Calculated properties

Q: What does DFT-r2SCAN give for MgMnCu4 (F-43m, cubic)?
A: The zz component of the Mg electric-field-gradient tensor in its principal axis system is 0.00 ×10²¹ V/m², the zz component of the Mn electric-field-gradient tensor in its principal axis system is 0.00 ×10²¹ V/m², the zz component of the Cu electric-field-gradient tensor in its principal axis system is -5.28 ×10²¹ V/m², the ηQ(Cu) is 0.00, the Cu NQCC (absolute value) is 28.1 MHz and the max. NQR freq. (Cu) is 14.0 MHz.

Task: estimate the DFT-r2SCAN result for SrNi3Cu9 (C2/m).
Answer: zz component of the Sr electric-field-gradient tensor in its principal axis system 1.97 ×10²¹ V/m², ηQ(Sr) 0.71, Sr NQCC (absolute value) 14.5 MHz and max. NQR freq. (Sr) 2.32 MHz

Task: estimate the DFT-r2SCAN result for La3Pd20Si6 (Fm-3m).
Answer: zz component of the Si electric-field-gradient tensor in its principal axis system 1.32 ×10²¹ V/m² and ηQ(Si) 0.00

Q: What does r2SCAN+rVV10 give for XeF4 (P21/c)?
A: The zz component of the Xe electric-field-gradient tensor in its principal axis system is -255 ×10²¹ V/m², the ηQ(Xe) is 0.00, the Xe NQCC (absolute value) is 704 MHz and the max. NQR freq. (Xe) is 352 MHz.

Q: What does r2SCAN+rVV10 give for Cs2Pu3Se6 (C2/m, monoclinic)?
A: The zz component of the Cs electric-field-gradient tensor in its principal axis system is -10.7 ×10²¹ V/m², the ηQ(Cs) is 0.02, the Cs NQCC (absolute value) is 0.886 MHz and the max. NQR freq. (Cs) is 0.190 MHz.

Task: estimate the DFT-r2SCAN result for ZrTiZn4 (Pmmm).
Answer: zz component of the Zr electric-field-gradient tensor in its principal axis system -11.2 ×10²¹ V/m², ηQ(Zr) 0.02, Zr NQCC (absolute value) 47.7 MHz, max. NQR freq. (Zr) 14.3 MHz, zz component of the Ti electric-field-gradient tensor in its principal axis system -5.84 ×10²¹ V/m² and ηQ(Ti) 0.06

Q: What does DFT-r2SCAN give for Sc3BiPO (P21/m)?
A: The zz component of the O electric-field-gradient tensor in its principal axis system is 0.64 ×10²¹ V/m², the ηQ(O) is 0.69, the O NQCC (absolute value) is 0.397 MHz and the max. NQR freq. (O) is 0.111 MHz.

Task: estimate the DFT-r2SCAN result for Gd3Pt4 (R-3, rhombohedral).
Answer: zz component of the Gd electric-field-gradient tensor in its principal axis system -5.86 ×10²¹ V/m², ηQ(Gd) 0.51, Gd NQCC (absolute value) 180 MHz and max. NQR freq. (Gd) 93.8 MHz

Task: estimate the r2SCAN+rVV10 result for RbCdScSe3 (P21/m, monoclinic).
Answer: zz component of the Rb electric-field-gradient tensor in its principal axis system -1.61 ×10²¹ V/m², ηQ(Rb) 0.57, Rb NQCC (absolute value) 5.20 MHz, max. NQR freq. (Rb) 2.74 MHz, zz component of the Cd electric-field-gradient tensor in its principal axis system -4.97 ×10²¹ V/m² and ηQ(Cd) 0.47

Q: What does r2SCAN+rVV10 give for CuGa2Se3Cl (Cm, monoclinic)?
A: The zz component of the Cu electric-field-gradient tensor in its principal axis system is 1.90 ×10²¹ V/m², the ηQ(Cu) is 0.90, the Cu NQCC (absolute value) is 10.1 MHz, the max. NQR freq. (Cu) is 5.69 MHz, the zz component of the Cl electric-field-gradient tensor in its principal axis system is 15.9 ×10²¹ V/m² and the ηQ(Cl) is 0.58.

Q: What does DFT-r2SCAN give for MnPd3Ge2 (Pnma, orthorhombic)?
A: The zz component of the Mn electric-field-gradient tensor in its principal axis system is 1.24 ×10²¹ V/m², the ηQ(Mn) is 0.41, the Mn NQCC (absolute value) is 9.86 MHz and the max. NQR freq. (Mn) is 2.87 MHz.

Task: estimate the DFT-r2SCAN result for BaNiSbH2 (P63/mmc, hexagonal).
Answer: zz component of the Ba electric-field-gradient tensor in its principal axis system 0.77 ×10²¹ V/m², ηQ(Ba) 0.00, Ba NQCC (absolute value) 4.38 MHz, max. NQR freq. (Ba) 2.19 MHz, zz component of the Ni electric-field-gradient tensor in its principal axis system 0.23 ×10²¹ V/m² and ηQ(Ni) 0.00

Task: estimate the DFT-r2SCAN result for KPrCr2O8 (P-3m1, trigonal).
Answer: zz component of the K electric-field-gradient tensor in its principal axis system -1.62 ×10²¹ V/m², ηQ(K) 0.00, K NQCC (absolute value) 2.37 MHz, max. NQR freq. (K) 1.18 MHz, zz component of the Cr electric-field-gradient tensor in its principal axis system -0.80 ×10²¹ V/m² and ηQ(Cr) 0.00

Task: estimate the DFT-r2SCAN result for YAgSeS (R-3m).
Answer: zz component of the Ag electric-field-gradient tensor in its principal axis system -1.60 ×10²¹ V/m², ηQ(Ag) 0.00, zz component of the Y electric-field-gradient tensor in its principal axis system 4.43 ×10²¹ V/m², ηQ(Y) 0.00, zz component of the Se electric-field-gradient tensor in its principal axis system 3.29 ×10²¹ V/m² and ηQ(Se) 0.00

Q: What does DFT-r2SCAN give for Am4Se7S (P1, triclinic)?
A: The zz component of the S electric-field-gradient tensor in its principal axis system is 1.19 ×10²¹ V/m², the ηQ(S) is 0.82, the S NQCC (absolute value) is 1.99 MHz and the max. NQR freq. (S) is 1.10 MHz.

Q: What does DFT-r2SCAN give for La8CoZn2 (C2/m, monoclinic)?
A: The zz component of the Co electric-field-gradient tensor in its principal axis system is 1.11 ×10²¹ V/m², the ηQ(Co) is 0.33, the Co NQCC (absolute value) is 11.3 MHz, the max. NQR freq. (Co) is 2.39 MHz, the zz component of the Zn electric-field-gradient tensor in its principal axis system is -2.81 ×10²¹ V/m² and the ηQ(Zn) is 0.45.

Q: What does DFT-r2SCAN give for Sc2TiNi2 (Immm, orthorhombic)?
A: The zz component of the Sc electric-field-gradient tensor in its principal axis system is -1.71 ×10²¹ V/m², the ηQ(Sc) is 0.24, the Sc NQCC (absolute value) is 9.08 MHz, the max. NQR freq. (Sc) is 1.94 MHz, the zz component of the Ti electric-field-gradient tensor in its principal axis system is 7.39 ×10²¹ V/m² and the ηQ(Ti) is 0.54.

Q: What does DFT-r2SCAN give for Zr5Si2Sb (I4/mcm, tetragonal)?
A: The zz component of the Si electric-field-gradient tensor in its principal axis system is 2.92 ×10²¹ V/m², the ηQ(Si) is 0.31, the zz component of the Sb electric-field-gradient tensor in its principal axis system is 7.00 ×10²¹ V/m², the ηQ(Sb) is 0.00, the Sb NQCC (absolute value) is 91.9 MHz and the max. NQR freq. (Sb) is 27.6 MHz.

Task: estimate the r2SCAN+U result for Na2FeTcF8 (Cmmm).
Answer: zz component of the Na electric-field-gradient tensor in its principal axis system 0.65 ×10²¹ V/m², ηQ(Na) 0.21, Na NQCC (absolute value) 1.62 MHz, max. NQR freq. (Na) 0.817 MHz, zz component of the Fe electric-field-gradient tensor in its principal axis system 6.15 ×10²¹ V/m² and ηQ(Fe) 0.84

Q: What does DFT-r2SCAN give for SrMg5In2 (Immm, orthorhombic)?
A: The zz component of the Sr electric-field-gradient tensor in its principal axis system is 4.54 ×10²¹ V/m², the ηQ(Sr) is 0.11, the Sr NQCC (absolute value) is 33.5 MHz, the max. NQR freq. (Sr) is 5.57 MHz, the zz component of the In electric-field-gradient tensor in its principal axis system is -1.43 ×10²¹ V/m² and the ηQ(In) is 0.89.

Task: estimate the r2SCAN+rVV10 result for Rb5LiBi2 (P63/mmc, hexagonal).
Answer: zz component of the Li electric-field-gradient tensor in its principal axis system -0.29 ×10²¹ V/m², ηQ(Li) 0.00, Li NQCC (absolute value) 0.277 MHz, max. NQR freq. (Li) 0.138 MHz, zz component of the Bi electric-field-gradient tensor in its principal axis system -3.08 ×10²¹ V/m² and ηQ(Bi) 0.00

Q: What does DFT-r2SCAN give for MnFe2 (Immm)?
A: The zz component of the Mn electric-field-gradient tensor in its principal axis system is -0.99 ×10²¹ V/m², the ηQ(Mn) is 0.80, the Mn NQCC (absolute value) is 7.91 MHz, the max. NQR freq. (Mn) is 2.16 MHz, the zz component of the Fe electric-field-gradient tensor in its principal axis system is 2.47 ×10²¹ V/m² and the ηQ(Fe) is 0.60.

Task: estimate the r2SCAN+U result for conichalcite calcium copper arsenate hydroxide.
Answer: zz component of the Ca electric-field-gradient tensor in its principal axis system -1.84 ×10²¹ V/m², ηQ(Ca) 0.59, Ca NQCC (absolute value) 1.81 MHz, max. NQR freq. (Ca) 0.374 MHz, zz component of the Cu electric-field-gradient tensor in its principal axis system -15.4 ×10²¹ V/m² and ηQ(Cu) 0.94

Task: estimate the DFT-r2SCAN result for La3Mn2N5 (Immm).
Answer: zz component of the Mn electric-field-gradient tensor in its principal axis system 12.9 ×10²¹ V/m², ηQ(Mn) 0.11, Mn NQCC (absolute value) 103 MHz and max. NQR freq. (Mn) 30.9 MHz

Q: What does r2SCAN+rVV10 give for Tl2AgYCl6 (P21/c, monoclinic)?
A: The zz component of the Tl electric-field-gradient tensor in its principal axis system is -3.33 ×10²¹ V/m², the ηQ(Tl) is 0.52, the zz component of the Ag electric-field-gradient tensor in its principal axis system is -1.09 ×10²¹ V/m², the ηQ(Ag) is 0.91, the zz component of the Y electric-field-gradient tensor in its principal axis system is -0.65 ×10²¹ V/m² and the ηQ(Y) is 0.58.

Task: estimate the r2SCAN+rVV10 result for In4SnBi4 (I4/m, tetragonal).
Answer: zz component of the In electric-field-gradient tensor in its principal axis system 3.66 ×10²¹ V/m², ηQ(In) 0.20, In NQCC (absolute value) 68.3 MHz, max. NQR freq. (In) 11.3 MHz, zz component of the Sn electric-field-gradient tensor in its principal axis system -7.44 ×10²¹ V/m² and ηQ(Sn) 0.00

Task: estimate the DFT-r2SCAN result for TaIr4Al5 (P4/mmm).
Answer: zz component of the Ta electric-field-gradient tensor in its principal axis system 20.0 ×10²¹ V/m², ηQ(Ta) 0.00, Ta NQCC (absolute value) 1536 MHz and max. NQR freq. (Ta) 329 MHz

Task: estimate the DFT-r2SCAN result for NaScGe2O6 (C2/c, monoclinic).
Answer: zz component of the Na electric-field-gradient tensor in its principal axis system 1.18 ×10²¹ V/m², ηQ(Na) 0.22, Na NQCC (absolute value) 2.96 MHz, max. NQR freq. (Na) 1.49 MHz, zz component of the Sc electric-field-gradient tensor in its principal axis system -1.10 ×10²¹ V/m² and ηQ(Sc) 0.46

Task: estimate the DFT-r2SCAN result for Zr2IrGe2 (P4/mbm).
Answer: zz component of the Zr electric-field-gradient tensor in its principal axis system -4.27 ×10²¹ V/m², ηQ(Zr) 0.83, Zr NQCC (absolute value) 18.2 MHz, max. NQR freq. (Zr) 4.94 MHz and zz component of the Ge electric-field-gradient tensor in its principal axis system 7.12 ×10²¹ V/m²

Task: estimate the DFT-r2SCAN result for Sr2AgAu3Ge4 (P-4m2, tetragonal).
Answer: zz component of the Sr electric-field-gradient tensor in its principal axis system 2.22 ×10²¹ V/m², ηQ(Sr) 0.06, Sr NQCC (absolute value) 16.3 MHz, max. NQR freq. (Sr) 2.72 MHz, zz component of the Ag electric-field-gradient tensor in its principal axis system -1.23 ×10²¹ V/m² and ηQ(Ag) 0.00

Q: What does r2SCAN+U+rVV10 give for Rb3Fe2Cl9 (P-3m1, trigonal)?
A: The zz component of the Fe electric-field-gradient tensor in its principal axis system is 2.60 ×10²¹ V/m² and the ηQ(Fe) is 0.00.

Task: estimate the DFT-r2SCAN result for Fe4ZnAl5 (Pmmm, orthorhombic).
Answer: zz component of the Zn electric-field-gradient tensor in its principal axis system -3.69 ×10²¹ V/m², ηQ(Zn) 0.30, Zn NQCC (absolute value) 10.9 MHz and max. NQR freq. (Zn) 3.21 MHz